Q: What does r²SCAN give for Sn4PbSeTe4 (I4mm)?
A: The wavenumber of the lowest-lying optical phonon at the Brillouin zone centre (negative if imaginary) is -78.76 cm^-1.

Task: estimate the MACE-MPA-0 (machine-learned potential) result for NiRu2Nb (P4/mmm).
Answer: average volume per atom 14.1 Å3/atom

Q: What does Boltzmann equation in r²SCAN+rVV10 give for WSrN3 (P1)?
A: The fractional contribution of intermode tunnelling to κph at T = 300 K from the phonon Boltzmann equation in r2SCAN is 2.09 %, the anisotropy factor κ_lat(max)/κ_lat(min) at T = 300 K from the BTE with the r2SCAN meta-GGA is 2.08, the lattice thermal conductivity along the least conductive direction at 300 K (BTE, r2SCAN) is 4.75 W/mK, the average relative linewidth ⟨Γ/ω⟩ at 300 K from the r2SCAN phonon Boltzmann equation is 1.35 %, the average lattice thermal conductivity at 300 K from the Boltzmann transport equation with r2SCAN is 7.16 W/mK and the mean phonon thermal conductivity κph at 300 K and 20 nm grain size calculated using r2SCAN with van der Waals corrections is 3 W/mK.

Q: What does r²SCAN with spin–orbit coupling give for ScSbSe3 (R3m) (remark: The undoped crystal's own electrons and holes change the coefficient by 10 μV/K or more up to 10¹⁸ per cm³ at 900 K, and the second set's often at heavier doping and lower temperature too. Those values hang on the gap, and on giving electrons and holes the same relaxation time. r2SCAN usually makes a gap too narrow. HSE06 gives these bands a gap of 0.98 eV)?
A: The Sc (undoped, 600 K) is 557 uV/K and the Sc (undoped, 900 K) is 399 uV/K.

Task: estimate the HSE result for the double perovskite MoZnBa2O6 (100) surface (top layer O, then 2 Ba, from the bulk band edges).
Answer: E_vac − E_CBM 1.20 eV

Q: What does r²SCAN+rVV10 give for BaIn2Te2S2 (Cccm) (at 600 K)?
A: The lattice contribution to the thermal conductivity is 0.71 W/mK, the lattice contribution to thermal conductivity in the isotopically pure limit is 0.71 W/mK, the polycrystalline lattice thermal conductivity (100 nm grain size) is 0.61 W/mK, the lattice heat diffusivity is 0.58 mm²/s, the CV per unit volume is 1.23 MJ/(m³ K) and the specific-heat-weighted anharmonic phonon linewidth in percent of frequency is 6.7.

Task: estimate the r²SCAN result for MgNaRbO2 (C2/c).
Answer: ΔE(VB1–VB2) 0.00 eV

Q: What does r²SCAN give for the Sn4IrLi (101) surface (I4/mcm) (top layer a half-occupied layer of Li, then Sn)?
A: The surface formation energy is 0.77 J m⁻².